First-principles data

| Formula | Symmetry | Case | Theory | Remark | Result |
|---|---|---|---|---|---|
| tetragonal As2O5 | - | S substitutional on O, 8b lattice site, (x, y, z) = (0.02, 0.76, 0.67), host decomposition phases as chemical reservoirs | r2SCAN with HSE06 band edges | - | defect formation energy of the +1 charge state for EF at the valence band edge 2.61 eV; defect formation energy of the 0 charge state for EF at the valence band edge 3.89 eV |
| WO3 glass | - | Ta substitutional on W | HSE | this method failed its lab check; a learned potential made the glass | standard deviation over sites of the 0/-1 transition level above the valence band edge 0.27 eV |
| LaSnF7 (lanthanum tin fluoride) | P21/c, No. 14 | - | r²SCAN | - | band center of the strongest IR absorption 548 1/cm; integrated intensity of the strongest infrared absorption band 453 km/mol; sum of infrared (IR) band intensities 2607 km/mol; frequency of the highest polar LO mode 632 1/cm |
| Cs2GeCl5I | I4mm, No. 107 | biaxially strained by +1.5% in the (110) plane, cell otherwise fixed | HISS | - | calculated bandgap 2.6 eV |
| ScTi2N (scandium titanium nitride) | Cmmm, No. 65 | (110) facet, terminated by a half-occupied layer of Sc, with Ti beneath | r²SCAN | - | surface formation energy 2.1 J/m^2 |
| SrAl2(P2O7)2 | P-1 | holes | r2SCAN + SOC | The holes are so heavy that they may hop rather than move in bands, which the calculation assumes | Seebeck coefficient α for a doping density of 1e+18/cm³ at 600 K 795 μV/K; Seebeck coefficient α for a doping density of 1e+19/cm³ at 600 K 596 μV/K; Seebeck coefficient α for a doping density of 1e+20/cm³ at 600 K 398 μV/K; Seebeck coefficient α for a doping density of 1e+21/cm³ at 600 K 201 μV/K |
| hexagonal Ni3N | - | - | r²SCAN | - | phonon energy ħω below which 50% of the resistivity ρ(77 K) arises 17 meV |
| Sc2GaN | R-3m | - | r²SCAN | - | EFG tensor eigenvalue Vzz for Sc 0.80 ×10²¹ V/m²; asymmetry parameter η of the Sc EFG tensor 0.00; magnitude of e²qQ/h at the Sc site 4.27 MHz; highest ν_NQR(Sc) 0.915 MHz; EFG tensor eigenvalue Vzz for Ga -18.3 ×10²¹ V/m²; asymmetry parameter η of the Ga EFG tensor 0.00 |
| intermetallic Sr2CoCuSn4 | Amm2, No. 38 | - | r²SCAN | - | DOS at the Fermi level (SOC included) 0.40 per eV per atom |
| Ca3MgO4 | Cmmm | interstitial H, in the growth that favours it most | r2SCAN with HSE06 band edges | - | defect formation energy of the +1 charge state for EF at the valence band edge -1.47 eV; defect formation energy of the -1 charge state for EF at the valence band edge 5.99 eV |
| Sr2ScNbO6 | C2/m | holes | r2SCAN + SOC | - | Seebeck coefficient α for a doping density of 1e+18/cm³ at 900 K 861 μV/K; Seebeck coefficient α for a doping density of 1e+19/cm³ at 900 K 663 μV/K; Seebeck coefficient α for a doping density of 1e+20/cm³ at 900 K 465 μV/K; Seebeck coefficient α for a doping density of 1e+21/cm³ at 900 K 269 μV/K |
| intermetallic Ti2Ni9Cu | P4/mmm, No. 123 | - | r²SCAN | - | magnetization 0.17 T; electron spin polarisation at εF -53 % |